When In2 Se5 in Cc, #9 is calculated with r2SCAN and r2SCAN+rVV10 (remark: signs depend on the cell's orientation), the electrons' part of the Pockels coefficient (r11) is 5.61 pm/V, the electrons' part of the Pockels coefficient (r31) is -0.50 pm/V, the electrons' part of the Pockels coefficient (r53) is -0.47 pm/V, the electrons' part of the Pockels coefficient (r23) is -0.12 pm/V, the electrons' part of the Pockels coefficient (r21) is -0.10 pm/V and the electrons' part of the Pockels coefficient (r62) is -0.09 pm/V.

When Hg2 P4 Si1 Sn1 in I-4, #82 is calculated with r2SCAN meta-GGA (remark: signs depend on the cell's orientation), the electrons' part of the Pockels coefficient (r63) is -4.45 pm/V, the electrons' part of the Pockels coefficient (r41) is -4.54 pm/V, the electrons' part of the Pockels coefficient (r51) is 0.97 pm/V and the electrons' part of the Pockels coefficient (r13) is 0.95 pm/V.

When Na2ZnSi3O8 in P21 is calculated with r2SCAN meta-GGA (remark: signs depend on the cell's orientation), the electrons' part of the Pockels coefficient (r32) is -0.10 pm/V, the electrons' part of the Pockels coefficient (r12) is -0.06 pm/V, the electrons' part of the Pockels coefficient (r61) is -0.05 pm/V, the electrons' part of the Pockels coefficient (r22) is 0.01 pm/V, the electrons' part of the Pockels coefficient (r52) is -0.05 pm/V and the electrons' part of the Pockels coefficient (r41) is -0.05 pm/V.

We ran r2SCAN meta-GGA on Cd3BeS4 in P-43m (remark: signs depend on the cell's orientation) and found that its electrons' part of the Pockels coefficient (r41) is -1.43 pm/V.